Simulation summary

[r2SCAN] HfAuSi in Cmcm: shortest Si–Si distance = 2.34 Å, NN Au–Si separation = 2.48 Å, NN Hf–Si separation = 2.71 Å
[r2SCAN] Ba4Ga4Al in P42/n: mean atoms-in-molecules (AIM) basin volume for Ba = 37.0 Å^3, mean atoms-in-molecules (AIM) basin volume for Ga = 35.1 Å^3, mean atoms-in-molecules (AIM) basin volume for Al = 18.6 Å^3
[r2SCAN] La2Co2Sn in C2/c: zz component of the La electric-field-gradient tensor in its principal axis system = 8.64 ×10²¹ V/m², EFG asymmetry (La) = 0.74, magnitude of CQ(La) = 43.0 MHz, highest pure quadrupole resonance frequency of lanthanum = 8.68 MHz, zz component of the Co electric-field-gradient tensor in its principal axis system = 1.43 ×10²¹ V/m², EFG asymmetry (Co) = 0.69
[r2SCAN] La5Pd2Au2 in Cmce: V/N = 28.0 Å^3/atom
[r2SCAN] Sc2Co5SnB2 in P4/mbm: d ln μ/d ln V of the magnetic moment μ = 4.12, bulk modulus = 178 GPa
[HSE06] AgAsSe2 in P3m1: calculated smallest valence-to-conduction band separation at the same k-point = 0.63 eV, calculated Eg^SOC = 0.36 eV, calculated Eg^dir (with SOC) = 0.36 eV [experiment: AgAsSe2 (rocksalt (B1), Fm-3m): band gap = 0.9 eV]
[HSE06] BaPd4SnP2 in P4/mmm: calculated electronic band gap = 0.00 eV
[r2SCAN] Cu2AuGa in I-4m2: average interband contribution to Im(ε) in the 800–2500 nm range = 30
[r2SCAN+U] RbWO(P2O7) in P2_1/c, calculated at 300 K: cubic anharmonic force as a percentage of the harmonic force at classical thermal displacements = 14
[r2SCAN+rVV10] K2BaBiH in P4/mmm: calculated electronic band gap = 0.76 eV
[r2SCAN with HSE06 band edges] α-Zn2V2O7, Si on the vanadium site (Si_{V}): acceptor level (0/−) above Ev = 1.19 eV, acceptor level (0/−) below Ec = 2.85 eV
[LDA (VWN)] MnNi3Ga2 in P-3m1: average DOS within approximately ±0.2 eV of the Fermi level = 0.608 states/eV per atom, spin polarization near EF = -26.68 %, maximum spin magnetic moment on a single atom = 3.210 μ_B